Calculated properties

- CoRhAl2 (P4/mmm): optB88-vdW total magnetic moment 0.17 μB per formula unit
- YCF2 (R-3m): r2SCAN+D4 total magnetic moment 0.00 μB per formula unit
- HfTaCN (P4/mmm): r2SCAN total magnetic moment 0.00 μB per formula unit
- CsGdS2 (P6_3/mmc): MS-B86bl (remark: other calculations of this phase find no net moment) total magnetic moment 7.0 μB per formula unit
- SrGaGe (P6_3/mmc): r2SCAN total magnetic moment 0.00 μB per formula unit
- CdGeN2 (cadmium germanium nitride) (I-42d): r2SCAN+rVV10 total magnetic moment 0.00 μB per formula unit
- Co3GaAl2In (C2/m): r2SCAN (remark: another spin order may be lower) total magnetic moment 1.21 μB per formula unit
- Li2PdF6 (C2/m): r2SCAN+rVV10 total magnetic moment 0.00 μB per formula unit
- SbF3 (antimony trifluoride) (Ama2): HSE06+D3 total magnetic moment 0.00 μB per formula unit
- LiTi5Ga3 (P6_3/mcm): r2SCAN total magnetic moment 0.00 μB per formula unit
- Sc4Ni2In3Si (Pmc21): r2SCAN total magnetic moment 0.00 μB per formula unit
- SrBi2Se4 (Imma): r2SCAN+rVV10 total magnetic moment 0.00 μB per formula unit
- vanadium aluminum carbide MAX phase: r2SCAN total magnetic moment 0.00 μB per formula unit
- MgIn4ON4 (Cmc2_1): r2SCAN+rVV10 total magnetic moment 0.00 μB per formula unit
- MnIrO4 (P2/m): r2SCAN+rVV10 (remark: doubtful; another spin order may be lower) total magnetic moment 2.01 μB per formula unit
- Ba3EuTi4O10 (I4/mmm): r2SCAN+SOC (remark: another spin order may be lower) total magnetic moment 6.07 μB per formula unit
- Co3Cr3Sb2O16 (P1): r2SCAN+U total magnetic moment 7.00 μB per formula unit
- CeYBiO2 (I4mm): r2SCAN total magnetic moment 0.77 μB per formula unit
- Cr3GeP (P-421m): LDA (remark: doubtful; another spin order may be lower) total magnetic moment 0.89 μB per formula unit
- LaHg3P3 (P6_3/mmc): r2SCAN total magnetic moment 0.00 μB per formula unit
- Ga10Sn2O19 (Cmc2_1): HSE06 total magnetic moment 0.00 μB per formula unit
- HgIBr (mercury(II) bromide iodide) (Pca2_1): r2SCAN+D4 total magnetic moment 0.00 μB per formula unit
- CdGeAsP (I2_12_12_1): HSE06 total magnetic moment 0.00 μB per formula unit
- RbHf4N5 (P6_3/mmc): r2SCAN total magnetic moment 0.00 μB per formula unit